First-principles data

With DFT (r2SCAN), we obtain for LaPdSn₄ in Cmcm a PDOS(EF) of lanthanum 5d orbitals per eV per atom of La of 0.49, a PDOS(EF) of lanthanum 4f orbitals per eV per atom of La of 0.16, a PDOS(EF) of palladium 4d orbitals per eV per atom of Pd of 0.20, a PDOS(EF) of tin 5s orbitals per eV per atom of Sn of 0.073 and a PDOS(EF) of tin 5p orbitals per eV per atom of Sn of 0.38.
Calculations on Nb₆GaSb in Pm3̄ with DFT (r2SCAN) yield a PDOS(EF) of niobium 4d orbitals per eV per atom of Nb of 1.35, a PDOS(EF) of gallium 4s orbitals per eV per atom of Ga of 0.034, a PDOS(EF) of gallium 4p orbitals per eV per atom of Ga of 0.46, a PDOS(EF) of antimony 5s orbitals per eV per atom of Sb of 0.029 and a PDOS(EF) of antimony 5p orbitals per eV per atom of Sb of 0.20.
Calculations on Sr₄Ir₆O₁₉ in I23 with DFT (r2SCAN) yield a PDOS(EF) of strontium 4d orbitals per eV per atom of Sr of 0.022, a PDOS(EF) of iridium 5d orbitals per eV per atom of Ir of 0.51 and a PDOS(EF) of oxygen 2p orbitals per eV per atom of O of 0.13.
Calculations on Sr₂MgCu₂ in P4/mbm with DFT (r2SCAN) yield a PDOS(EF) of strontium 4d orbitals per eV per atom of Sr of 0.80 and a PDOS(EF) of copper 3d orbitals per eV per atom of Cu of 0.053.
Calculations on SrYPdSe₃ in Cmcm with DFT (r2SCAN) yield a PDOS(EF) of strontium 4d orbitals per eV per atom of Sr of 0.11, a PDOS(EF) of yttrium 4d orbitals per eV per atom of Y of 0.21, a PDOS(EF) of palladium 4d orbitals per eV per atom of Pd of 1.47 and a PDOS(EF) of selenium 4p orbitals per eV per atom of Se of 0.64.
With DFT (r2SCAN), we obtain for Ca₃Pt₃Ga in Cmcm a PDOS(EF) of calcium 3d orbitals per eV per atom of Ca of 0.25, a PDOS(EF) of platinum 5d orbitals per eV per atom of Pt of 0.20, a PDOS(EF) of gallium 4s orbitals per eV per atom of Ga of 0.086 and a PDOS(EF) of gallium 4p orbitals per eV per atom of Ga of 0.53.
Calculations on Ca₂Ni₂₁B₆ in Fm3̄m with DFT (r2SCAN) yield a PDOS(EF) of calcium 3d orbitals per eV per atom of Ca of 0.12, a PDOS(EF) of nickel 3d orbitals per eV per atom of Ni of 0.71 and a PDOS(EF) of boron 2p orbitals per eV per atom of B of 0.16.
Calculations on Sb₂AsTe in R3̄m with r²SCAN+rVV10 yield a PDOS(EF) of antimony 5s orbitals per eV per atom of Sb of 0.024, a PDOS(EF) of antimony 5p orbitals per eV per atom of Sb of 0.88, a PDOS(EF) of arsenic 4s orbitals per eV per atom of As of 0.13, a PDOS(EF) of arsenic 4p orbitals per eV per atom of As of 0.19, a PDOS(EF) of tellurium 5s orbitals per eV per atom of Te of 0.072 and a PDOS(EF) of tellurium 5p orbitals per eV per atom of Te of 0.22.
Calculations on La₂ZnAl in Pmm2 with DFT (r2SCAN) yield a PDOS(EF) of lanthanum 5d orbitals per eV per atom of La of 0.95, a PDOS(EF) of lanthanum 4f orbitals per eV per atom of La of 0.12, a PDOS(EF) of zinc 3d orbitals per eV per atom of Zn of 0.016 and a PDOS(EF) of aluminum 3p orbitals per eV per atom of Al of 0.48.
Calculations on Y₄GeBi₂Se in P2/m with r²SCAN+rVV10 yield a PDOS(EF) of yttrium 4d orbitals per eV per atom of Y of 0.17, a PDOS(EF) of germanium 4s orbitals per eV per atom of Ge of 0.001, a PDOS(EF) of germanium 4p orbitals per eV per atom of Ge of 0.16, a PDOS(EF) of bismuth 6s orbitals per eV per atom of Bi of 0.001, a PDOS(EF) of bismuth 6p orbitals per eV per atom of Bi of 0.13 and a PDOS(EF) of selenium 4p orbitals per eV per atom of Se of 0.027.
Calculations on Y₂GeTe in R3m with r²SCAN+rVV10 yield a PDOS(EF) of yttrium 4d orbitals per eV per atom of Y of 0.083, a PDOS(EF) of germanium 4s orbitals per eV per atom of Ge of 0.001, a PDOS(EF) of germanium 4p orbitals per eV per atom of Ge of 0.056, a PDOS(EF) of tellurium 5s orbitals per eV per atom of Te of 0.00 and a PDOS(EF) of tellurium 5p orbitals per eV per atom of Te of 0.048.
Calculations on Sr3Pb3Cu3O8Cl in Pm with r²SCAN+U+rVV10 yield a PDOS(EF) of strontium 4d orbitals per eV per atom of Sr of 0.002, a PDOS(EF) of lead 6s orbitals per eV per atom of Pb of 0.002, a PDOS(EF) of lead 6p orbitals per eV per atom of Pb of 0.010, a PDOS(EF) of copper 3d orbitals per eV per atom of Cu of 0.14, a PDOS(EF) of oxygen 2p orbitals per eV per atom of O of 0.058 and a PDOS(EF) of chlorine 3p orbitals per eV per atom of Cl of 0.007.